First-principles data

MgMnWO6 [P42nm] by r2SCAN+U → average electron effective mass 1.30 m_0
Hf2SiGeO8 [I-4m2] by revTPSS → average electron effective mass 0.52 m_0
monoclinic At$_{3}$In [C2/m], atomically thin sheet, 1 layer by r2SCAN+D3(BJ) → average electron effective mass 0.97 m_0
Ca6Cu3N5 [P42mc] by r²SCAN → average electron effective mass 0.70 m_0
Na2AgAsSeS3 [Cm] by GGA-PBEsol (remark: doubtful) → average electron effective mass 0.50 m_0
tetragonal AlInLi$_{2}$Se$_{4}$ [I$\bar{4}$] by r2SCAN+D3(BJ) → average electron effective mass 0.30 m_0
Pd2GeS6 [C2/m] by TM → average electron effective mass 0.76 m_0
rhombohedral Mg$_{6}$SeTe$_{5}$ [R3] by PBEsol+D3(BJ) → average electron effective mass 0.18 m_0
Cm2SiCl2 [P-3m1] by r2SCAN+rVV10 → average electron effective mass 0.31 m_0
triclinic GeHg$_{3}$O$_{4}$ [P1], +0.75% biaxial strain in the (100) plane by r2SCAN+D3(BJ) → average electron effective mass 0.59 m_0
NaNdSeS [R3m] by r2SCAN+rVV10 → average electron effective mass 0.51 m_0
monoclinic C$_{11}$H$_{17}$NO$_{5}$ [P2$_{1}$] by r2SCAN+rVV10 → average electron effective mass 22.00 m_0
orthorhombic H$_{6}$Li$_{3}$Rh [Pnma] by r²SCAN → average electron effective mass 0.50 m_0
Cs2Hg2S3 [C2/m] by GGA-PBEsol → average electron effective mass 0.22 m_0
monoclinic C$_{3}$H$_{9}$ClSi [P2$_{1}$/m], at 0.5 GPa by r2SCAN+rVV10 → average electron effective mass 0.53 m_0
Al2SnGeO7 [Cm] by GGA-PBEsol → average electron effective mass 0.34 m_0
MgPb4S5 [R-3m] by r²SCAN → average electron effective mass 0.28 m_0
trigonal O$_{6}$RuSrTa [P312] by r²SCAN → average electron effective mass 10.00 m_0
tetragonal AsOScZn [P4/nmm] by LAK → average electron effective mass 1.60 m_0
triclinic AsBiO$_{5}$Pb [P$\bar{1}$] by r²SCAN → average electron effective mass 0.62 m_0
orthorhombic Cs$_{2}$Se$_{4}$W [Pnma] by r2SCAN+rVV10 → average electron effective mass 1.30 m_0
Bi2WO6 [Cmc21] by r²SCAN → average electron effective mass 1.50 m_0
trigonal NaRhSe$_{2}$ [P$\bar{3}$m1] by GGA-PBEsol → average electron effective mass 0.26 m_0
BaSrZr2O6 [I-42m] by r²SCAN → average electron effective mass 0.70 m_0